According to r2SCAN + spin-orbit coupling, MgCaTe$_2$ (space group R-3m) has a undoped conductivity over relaxation time (a, 900 K) of 4.3e-05 ×10¹⁸ per Ω m s and a undoped conductivity over relaxation time (c, 900 K) of 6.4e-05 ×10¹⁸ per Ω m s.

According to HSE06 + spin-orbit coupling, Ag2CuAsO4 (space group P1) has a undoped conductivity over relaxation time (best conducting, 600 K) of 0.00045 ×10¹⁸ per Ω m s, a undoped conductivity over relaxation time (best conducting, 900 K) of 0.026 ×10¹⁸ per Ω m s, a undoped conductivity over relaxation time (second, 600 K) of 0.00025 ×10¹⁸ per Ω m s, a undoped conductivity over relaxation time (second, 900 K) of 0.014 ×10¹⁸ per Ω m s, a undoped conductivity over relaxation time (third, 600 K) of 0.00015 ×10¹⁸ per Ω m s and a undoped conductivity over relaxation time (third, 900 K) of 0.0092 ×10¹⁸ per Ω m s.

According to r2SCAN + spin-orbit coupling, Ca3AsN (space group Pnma) has a undoped conductivity over relaxation time (600 K) of 2.6e-05 ×10¹⁸ per Ω m s and a undoped conductivity over relaxation time (900 K) of 0.0029 ×10¹⁸ per Ω m s.

At the HSE06 + spin-orbit coupling level, HgZnS2 (space group Pmn21) shows a undoped conductivity over relaxation time (a, 900 K) of 0.00070 ×10¹⁸ per Ω m s, a undoped conductivity over relaxation time (b, 900 K) of 0.00058 ×10¹⁸ per Ω m s and a undoped conductivity over relaxation time (c, 900 K) of 0.00057 ×10¹⁸ per Ω m s.

According to r2SCAN + spin-orbit coupling, platinum(IV) sulfide (PtS$_2$) (space group R-3m) (remark: The undoped crystal's own electrons and holes change the coefficient by 10 μV/K or more up to 10¹⁹ per cm³ at 900 K, and the second set's often at heavier doping and lower temperature too. Those values, of which some even have their sign reversed, hang on the gap, and on giving electrons and holes the same relaxation time. r2SCAN usually makes a gap too narrow. HSE06 gives these bands a gap of 1.55 eV) has a undoped conductivity over relaxation time (600 K) of 0.0018 ×10¹⁸ per Ω m s and a undoped conductivity over relaxation time (900 K) of 0.075 ×10¹⁸ per Ω m s.

At the HSE06 + spin-orbit coupling level, InAgBaSe$_3$ (space group P2$_1$/m) shows a undoped conductivity over relaxation time (best conducting, 900 K) of 0.0024 ×10¹⁸ per Ω m s, a undoped conductivity over relaxation time (second, 900 K) of 0.0014 ×10¹⁸ per Ω m s and a undoped conductivity over relaxation time (third, 900 K) of 0.0010 ×10¹⁸ per Ω m s.

At the HSE06 + spin-orbit coupling level, Sr2Zn2Sb2O (space group P63/mmc) shows a undoped conductivity over relaxation time (a, 600 K) of 0.00090 ×10¹⁸ per Ω m s and a undoped conductivity over relaxation time (a, 900 K) of 0.033 ×10¹⁸ per Ω m s.

According to r2SCAN + spin-orbit coupling, Ga$_2$Ag$_2$Te$_3$Se (space group C2) (remark: The undoped crystal's own electrons and holes change the coefficient by 10 μV/K or more up to 10¹⁸ per cm³ at 900 K, and the second set's often at heavier doping and lower temperature too. Those values hang on the gap, and on giving electrons and holes the same relaxation time. r2SCAN usually makes a gap too narrow. HSE06 gives these bands a gap of 1.11 eV) has a undoped conductivity over relaxation time (600 K) of 0.0039 ×10¹⁸ per Ω m s and a undoped conductivity over relaxation time (900 K) of 0.065 ×10¹⁸ per Ω m s.

According to HSE06 + spin-orbit coupling, AlInCu$_2$Se$_4$ (space group I-4) has a undoped conductivity over relaxation time (a, 900 K) of 0.00098 ×10¹⁸ per Ω m s and a undoped conductivity over relaxation time (c, 900 K) of 0.00088 ×10¹⁸ per Ω m s.

According to r2SCAN + spin-orbit coupling, C8H5N4NaO4 (space group P-1) (remark: The holes are so heavy that they may hop rather than move in bands, which the calculation assumes) has a undoped conductivity over relaxation time (900 K) of 6.8e-05 ×10¹⁸ per Ω m s.

At the r2SCAN + spin-orbit coupling level, SnAg$_3$Y$_3$S$_8$ (space group R-3m) (remark: The undoped crystal's own electrons and holes change the coefficient by 10 μV/K or more up to 10¹⁹ per cm³ at 600 K and up to 10²⁰ at 900 K, and the second set's often at heavier doping and lower temperature too. Those values, of which some even have their sign reversed, hang on the gap, and on giving electrons and holes the same relaxation time. r2SCAN usually makes a gap too narrow. HSE06 gives these bands a gap of 1.05 eV) shows a undoped conductivity over relaxation time (a, 300 K) of 0.00072 ×10¹⁸ per Ω m s, a undoped conductivity over relaxation time (a, 600 K) of 0.15 ×10¹⁸ per Ω m s, a undoped conductivity over relaxation time (a, 900 K) of 1.1 ×10¹⁸ per Ω m s, a undoped conductivity over relaxation time (c, 300 K) of 0.00035 ×10¹⁸ per Ω m s, a undoped conductivity over relaxation time (c, 600 K) of 0.066 ×10¹⁸ per Ω m s and a undoped conductivity over relaxation time (c, 900 K) of 0.45 ×10¹⁸ per Ω m s.

According to r2SCAN + spin-orbit coupling, Bi$_4$GeS$_7$ (space group Cm) (remark: The undoped crystal's own electrons and holes change the coefficient by 10 μV/K or more up to 10¹⁹ per cm³ at 600 K and up to 10²⁰ at 900 K, and the second set's often at heavier doping and lower temperature too. Those values, of which some even have their sign reversed, hang on the gap, and on giving electrons and holes the same relaxation time. r2SCAN usually makes a gap too narrow. HSE06 gives these bands a gap of 0.56 eV) has a undoped conductivity over relaxation time (300 K) of 0.0040 ×10¹⁸ per Ω m s, a undoped conductivity over relaxation time (600 K) of 0.27 ×10¹⁸ per Ω m s and a undoped conductivity over relaxation time (900 K) of 1.3 ×10¹⁸ per Ω m s.

At the r2SCAN + spin-orbit coupling level, NiScSi$_3$ (space group Cmmm) (remark: The undoped crystal's own electrons and holes change the coefficient by 10 μV/K or more up to 10²¹ per cm³ at 300 K, up to 10²¹ at 600 K and up to 10²¹ at 900 K, and the second set's often at heavier doping and lower temperature too. Those values hang on the overlap, and on giving electrons and holes the same relaxation time) shows a undoped conductivity over relaxation time (c, 300 K) of 440 ×10¹⁸ per Ω m s, a undoped conductivity over relaxation time (c, 600 K) of 430 ×10¹⁸ per Ω m s and a undoped conductivity over relaxation time (c, 900 K) of 430 ×10¹⁸ per Ω m s.

At the HSE06 + spin-orbit coupling level, silver indium ditelluride (AgInTe$_2$) (space group P-4m2) shows a undoped conductivity over relaxation time (300 K) of 0.00011 ×10¹⁸ per Ω m s, a undoped conductivity over relaxation time (600 K) of 0.027 ×10¹⁸ per Ω m s and a undoped conductivity over relaxation time (900 K) of 0.22 ×10¹⁸ per Ω m s.

At the r2SCAN + spin-orbit coupling level, IrSnCuS$_4$ (space group Imma) (remark: The undoped crystal's own electrons and holes change the coefficient by 10 μV/K or more up to 10¹⁹ per cm³ at 900 K, and the second set's often at heavier doping and lower temperature too. Those values hang on the gap, and on giving electrons and holes the same relaxation time. r2SCAN usually makes a gap too narrow. HSE06 gives these bands a gap of 1.54 eV) shows a undoped conductivity over relaxation time (600 K) of 0.00072 ×10¹⁸ per Ω m s and a undoped conductivity over relaxation time (900 K) of 0.028 ×10¹⁸ per Ω m s.

At the HSE06 + spin-orbit coupling level, ZrCu$_2$Te$_3$ (space group C2/m) shows a undoped conductivity over relaxation time (third, 300 K) of 0.019 ×10¹⁸ per Ω m s, a undoped conductivity over relaxation time (third, 600 K) of 0.30 ×10¹⁸ per Ω m s and a undoped conductivity over relaxation time (third, 900 K) of 0.91 ×10¹⁸ per Ω m s.